| compound | symmetry | method | calculated energy gap including spin-orbit interaction [eV] |
|---|---|---|---|
| tetragonal Bi3In12Sb | P4/mmm, No. 123 | r²SCAN+rVV10 | 0.00 |